{"formula": "NaLiGeSe₃", "sg": "Cmcm, orthorhombic", "xc": "r2SCAN+rVV10 shifted to the HSE06 gap", "RI at 589 nm (along a)": 2.31, "index of refraction for b-polarized light (589 nm)": 2.75, "refractive index for 589 nm light polarised parallel to the c-axis": 2.62}
{"formula": "LiPaTiSe₄", "sg": "Imma, orthorhombic", "xc": "r2SCAN+rVV10", "Pa magnetic moment [Bohr magnetons]": 0.60, "Ti magnetic moment [Bohr magnetons]": 1.07}
{"formula": "Cs₃Ba(PO₄)₂", "sg": "C2/m, monoclinic", "xc": "r2SCAN", "m_h* at 4° from [101] [m₀]": 2.6, "m_h* at 12° from [101̄] [m₀]": 23, "m_h* along b [m₀]": 37}
{"formula": "InSe₃", "sg": "P1, triclinic", "case": "interstitial hydrogen", "xc": "HSE06", "remark": "further charges may be stable", "(-/+) defect level above the top of the valence band [eV]": 1.22, "(-/+) defect level below the bottom of the conduction band [eV]": 0.18}
{"formula": "Ba2SrV2O8", "sg": "R-3m", "xc": "HSE06", "ρ [g cm⁻³]": 4.898, "mean nearest-neighbour (NN) spacing [angstrom]": 1.895, "lattice constant a [angstrom]": 5.761, "lattice constant c [angstrom]": 20.95, "mean interatomic distance between barium and its 6 nearest neighbouring atoms [angstrom]": 2.814, "mean interatomic distance between strontium and its 6 nearest neighbouring atoms [angstrom]": 2.659}
{"formula": "AgCuGa2Te2Se2", "sg": "C2", "case": "Sr on Ag's site", "xc": "r2SCAN+rVV10 with HSE06 band edges", "(0/+) defect level above the top of the valence band [eV]": 1.18, "(0/+) defect level below the bottom of the conduction band [eV]": 0.01}
{"formula": "Cs₄CaMg₃F₁₂", "sg": "R3̄m, rhombohedral", "case": "at 600 K", "xc": "r2SCAN", "a-axis κ_ph within one 100 nm crystallite [W/m·K]": 0.87, "lattice contribution to the thermal conductivity along b within one grain of size 100 nm [W/m·K]": 0.87, "κ_L ∥ c (within one 100 nm grain) [W/m·K]": 1.3}
{"formula": "Ti₂InC MAX phase", "xc": "r2SCAN", "⟨ε_2^inter⟩ (λ = 800–2500 nm)": 24.5, "⟨σ_abs⟩/V over the 700–1350 nm band for a small sphere in H₂O [μm² per μm³]": 5.0, "⟨σ_abs⟩/V over the 400–700 nm band for a small sphere in H₂O [μm² per μm³]": 13.6}